DFT (r2SCAN) run on YHfCu in Cmcm finished: energy above the ground-state hull = 60 meV/atom, cohesive energy = 4.89 eV atom⁻¹, DOS(E_F) = 0.66 per eV per atom, bare Sommerfeld coefficient = 4.68 mJ/(mol K²), volumetric mass density = 8.57 g/cc, E_form (SOC) = -0.103 eV atom⁻¹
DFT (r2SCAN) run on cubic MgRh2Sn in Fm-3m finished: energy above the ground-state hull = 0.0 meV/atom, cohesive energy = 4.63 eV atom⁻¹, DOS(E_F) = 0.40 per eV per atom, bare Sommerfeld coefficient = 3.80 mJ/(mol K²), volumetric mass density = 9.34 g/cc, E_form (SOC) = -0.664 eV atom⁻¹
DFT (r2SCAN) run on orthorhombic AlInLa in Immm finished: energy above the ground-state hull = 19 meV/atom, cohesive energy = 3.89 eV atom⁻¹, DOS(E_F) = 0.49 per eV per atom, bare Sommerfeld coefficient = 3.48 mJ/(mol K²), volumetric mass density = 5.63 g/cc
DFT (r2SCAN) run on NbNiCu in P6/mmm finished: energy above the ground-state hull = 66 meV/atom, cohesive energy = 5.07 eV atom⁻¹, DOS(E_F) = 0.80 per eV per atom, bare Sommerfeld coefficient = 5.67 mJ/(mol K²), volumetric mass density = 9.05 g/cc
DFT (r2SCAN) run on cubic AlGaLaSc in F-43m finished: energy above the ground-state hull = 134 meV/atom, cohesive energy = 4.06 eV atom⁻¹, DOS(E_F) = 0.41 per eV per atom, bare Sommerfeld coefficient = 3.84 mJ/(mol K²), volumetric mass density = 5.04 g/cc
DFT (r2SCAN) run on monoclinic Ge2MnPd8 in C2/m finished: energy above the ground-state hull = 47 meV/atom, cohesive energy = 4.38 eV atom⁻¹, DOS(E_F) = 0.33 per eV per atom, bare Sommerfeld coefficient = 8.6 mJ/(mol K²), volumetric mass density = 10.54 g/cc
DFT (r2SCAN) run on YPdPt2Si2 in P-3m1 finished: energy above the ground-state hull = 40 meV/atom, cohesive energy = 5.85 eV atom⁻¹, DOS(E_F) = 0.30 per eV per atom, bare Sommerfeld coefficient = 4.20 mJ/(mol K²), volumetric mass density = 10.51 g/cc, E_form (SOC) = -1.020 eV atom⁻¹
DFT (r2SCAN) run on Zr3NbMn8 in Cm finished: energy above the ground-state hull = 34 meV/atom, cohesive energy = 4.21 eV atom⁻¹, DOS(E_F) = 0.74 per eV per atom, bare Sommerfeld coefficient = 20.8 mJ/(mol K²), volumetric mass density = 6.92 g/cc
DFT (r2SCAN) run on tetragonal Ca2Ge3Pt4V in P-4m2 finished: energy above the ground-state hull = 45 meV/atom, cohesive energy = 5.13 eV atom⁻¹, DOS(E_F) = 0.48 per eV per atom, bare Sommerfeld coefficient = 11.4 mJ/(mol K²), volumetric mass density = 10.2 g/cc, E_form (SOC) = -0.793 eV atom⁻¹
DFT (r2SCAN) run on trigonal AlPd4ZnZr2 in P-3m1 finished: energy above the ground-state hull = 15 meV/atom, cohesive energy = 4.87 eV atom⁻¹, DOS(E_F) = 0.61 per eV per atom, bare Sommerfeld coefficient = 11.60 mJ/(mol K²), volumetric mass density = 8.55 g/cc
DFT (r2SCAN) run on orthorhombic Cu5GaPd6 in Cmmm finished: energy above the ground-state hull = 0.0 meV/atom, cohesive energy = 4.19 eV atom⁻¹, DOS(E_F) = 0.23 per eV per atom, bare Sommerfeld coefficient = 6.6 mJ/(mol K²), volumetric mass density = 10.64 g/cc
DFT (r2SCAN) run on tetragonal Mo8Ti in I4/mmm finished: energy above the ground-state hull = 0.0 meV/atom, cohesive energy = 5.61 eV atom⁻¹, DOS(E_F) = 0.49 per eV per atom, bare Sommerfeld coefficient = 10.35 mJ/(mol K²), volumetric mass density = 9.62 g/cc
DFT (r2SCAN) run on Sr2CaCu9 in R-3m finished: energy above the ground-state hull = 81 meV/atom, cohesive energy = 3.40 eV atom⁻¹, DOS(E_F) = 0.46 per eV per atom, bare Sommerfeld coefficient = 13.0 mJ/(mol K²), volumetric mass density = 6.48 g/cc
DFT (r2SCAN) run on rhombohedral Al4Zn in R-3m finished: energy above the ground-state hull = 17 meV/atom, cohesive energy = 3.15 eV atom⁻¹, DOS(E_F) = 0.34 per eV per atom, bare Sommerfeld coefficient = 4.05 mJ/(mol K²), volumetric mass density = 3.67 g/cc
DFT (r2SCAN) run on Pd3Cu2Zn4 in C2/m finished: energy above the ground-state hull = 75 meV/atom, cohesive energy = 3.24 eV atom⁻¹, DOS(E_F) = 0.28 per eV per atom, bare Sommerfeld coefficient = 5.85 mJ/(mol K²), volumetric mass density = 9.66 g/cc
DFT (r2SCAN) run on cubic AlCoNiZr in F-43m finished: energy above the ground-state hull = 1 meV/atom, cohesive energy = 5.24 eV atom⁻¹, DOS(E_F) = 0.18 per eV per atom, bare Sommerfeld coefficient = 1.68 mJ/(mol K²), volumetric mass density = 6.89 g/cc